[r²SCAN] ScAgSe2 (R3m): 11 component of the elastic stiffness tensor in Voigt notation = 92.7 GPa, 12 component of the elastic stiffness tensor in Voigt notation = 37.1 GPa, 13 component of the elastic stiffness tensor in Voigt notation = 46.9 GPa, 33 component of the elastic stiffness tensor in Voigt notation = 129 GPa, 44 component of the elastic stiffness tensor in Voigt notation = 9.6 GPa, 14 component of the elastic stiffness tensor in Voigt notation = -4.3 GPa
[r²SCAN] PtNi3LaB (P6/mmm): 11 component of the elastic stiffness tensor in Voigt notation = 263 GPa, 12 component of the elastic stiffness tensor in Voigt notation = 130 GPa, 13 component of the elastic stiffness tensor in Voigt notation = 104 GPa, 33 component of the elastic stiffness tensor in Voigt notation = 298 GPa, 44 component of the elastic stiffness tensor in Voigt notation = 58.2 GPa
[r²SCAN] GaZnCuSr (R3m): 11 component of the elastic stiffness tensor in Voigt notation = 127 GPa, 12 component of the elastic stiffness tensor in Voigt notation = 43.1 GPa, 13 component of the elastic stiffness tensor in Voigt notation = 19.1 GPa, 33 component of the elastic stiffness tensor in Voigt notation = 87.2 GPa, 44 component of the elastic stiffness tensor in Voigt notation = 11.9 GPa, 14 component of the elastic stiffness tensor in Voigt notation = 2.7 GPa
[r²SCAN] AlNi4V (C2/m): 44 component of the elastic stiffness tensor in Voigt notation = 128 GPa, 55 component of the elastic stiffness tensor in Voigt notation = 91.0 GPa, 66 component of the elastic stiffness tensor in Voigt notation = 76.8 GPa, 15 component of the elastic stiffness tensor in Voigt notation = -32.1 GPa, 25 component of the elastic stiffness tensor in Voigt notation = -30.1 GPa, 35 component of the elastic stiffness tensor in Voigt notation = 58.4 GPa
[r²SCAN] Mg5Pd6Sn (Cmmm): 11 component of the elastic stiffness tensor in Voigt notation = 184 GPa, 12 component of the elastic stiffness tensor in Voigt notation = 44.4 GPa, 13 component of the elastic stiffness tensor in Voigt notation = 102 GPa, 22 component of the elastic stiffness tensor in Voigt notation = 183 GPa, 23 component of the elastic stiffness tensor in Voigt notation = 104 GPa, 33 component of the elastic stiffness tensor in Voigt notation = 126 GPa
[r²SCAN] Sr3Si2B6O16 (P-1): 24 component of the elastic stiffness tensor in Voigt notation = 6.3 GPa, 25 component of the elastic stiffness tensor in Voigt notation = 2.9 GPa, 26 component of the elastic stiffness tensor in Voigt notation = 7.8 GPa, 34 component of the elastic stiffness tensor in Voigt notation = 18.0 GPa, 35 component of the elastic stiffness tensor in Voigt notation = -2.7 GPa, 36 component of the elastic stiffness tensor in Voigt notation = -4.3 GPa
[r²SCAN] Pd6Al5 (Immm): 11 component of the elastic stiffness tensor in Voigt notation = 251 GPa, 12 component of the elastic stiffness tensor in Voigt notation = 127 GPa, 13 component of the elastic stiffness tensor in Voigt notation = 83.5 GPa, 22 component of the elastic stiffness tensor in Voigt notation = 193 GPa, 23 component of the elastic stiffness tensor in Voigt notation = 130 GPa, 33 component of the elastic stiffness tensor in Voigt notation = 244 GPa
[r2SCAN+rVV10] C30H32Cl2Cu2N6O2S2 (C2/m): 44 component of the elastic stiffness tensor in Voigt notation = 15.1 GPa, 55 component of the elastic stiffness tensor in Voigt notation = 11.6 GPa, 66 component of the elastic stiffness tensor in Voigt notation = 9.4 GPa, 15 component of the elastic stiffness tensor in Voigt notation = -5.1 GPa, 25 component of the elastic stiffness tensor in Voigt notation = -5.0 GPa, 35 component of the elastic stiffness tensor in Voigt notation = -11.6 GPa
[r2SCAN+U] NpFeSr2O6 (P2_1/c): 46 component of the elastic stiffness tensor in Voigt notation = 1.2 GPa
[r²SCAN] RhMnP (P-62m): 11 component of the elastic stiffness tensor in Voigt notation = 287 GPa, 12 component of the elastic stiffness tensor in Voigt notation = 128 GPa, 13 component of the elastic stiffness tensor in Voigt notation = 113 GPa, 33 component of the elastic stiffness tensor in Voigt notation = 252 GPa, 44 component of the elastic stiffness tensor in Voigt notation = 75.6 GPa
[r²SCAN] LaYCo2Ge2C (Cm): 44 component of the elastic stiffness tensor in Voigt notation = 84.4 GPa, 55 component of the elastic stiffness tensor in Voigt notation = 46.4 GPa, 66 component of the elastic stiffness tensor in Voigt notation = 55.6 GPa, 15 component of the elastic stiffness tensor in Voigt notation = 1.9 GPa, 25 component of the elastic stiffness tensor in Voigt notation = 7.0 GPa, 35 component of the elastic stiffness tensor in Voigt notation = -31.0 GPa
[r2SCAN+rVV10] C13H11ClCuN3 (Cmc2_1): 11 component of the elastic stiffness tensor in Voigt notation = 33.7 GPa, 12 component of the elastic stiffness tensor in Voigt notation = 10.2 GPa, 13 component of the elastic stiffness tensor in Voigt notation = 4.6 GPa, 22 component of the elastic stiffness tensor in Voigt notation = 31.6 GPa, 23 component of the elastic stiffness tensor in Voigt notation = 13.9 GPa, 33 component of the elastic stiffness tensor in Voigt notation = 19.1 GPa
[r²SCAN] ZrMn6GaSn5 (P-6m2): 11 component of the elastic stiffness tensor in Voigt notation = 134 GPa, 12 component of the elastic stiffness tensor in Voigt notation = 28.2 GPa, 13 component of the elastic stiffness tensor in Voigt notation = 34.5 GPa, 33 component of the elastic stiffness tensor in Voigt notation = 176 GPa, 44 component of the elastic stiffness tensor in Voigt notation = 54.2 GPa
[r²SCAN] W2Mo3Si3 (Ibam): 44 component of the elastic stiffness tensor in Voigt notation = 118 GPa, 55 component of the elastic stiffness tensor in Voigt notation = 115 GPa, 66 component of the elastic stiffness tensor in Voigt notation = 155 GPa
[r²SCAN] Zr2CoPt (Pmc21): 11 component of the elastic stiffness tensor in Voigt notation = 213 GPa, 12 component of the elastic stiffness tensor in Voigt notation = 145 GPa, 13 component of the elastic stiffness tensor in Voigt notation = 122 GPa, 22 component of the elastic stiffness tensor in Voigt notation = 210 GPa, 23 component of the elastic stiffness tensor in Voigt notation = 134 GPa, 33 component of the elastic stiffness tensor in Voigt notation = 162 GPa
[r²SCAN] AlPt9Ta2 (P4/mmm): 11 component of the elastic stiffness tensor in Voigt notation = 375 GPa, 12 component of the elastic stiffness tensor in Voigt notation = 217 GPa, 13 component of the elastic stiffness tensor in Voigt notation = 208 GPa, 33 component of the elastic stiffness tensor in Voigt notation = 370 GPa, 44 component of the elastic stiffness tensor in Voigt notation = 109 GPa, 66 component of the elastic stiffness tensor in Voigt notation = 121 GPa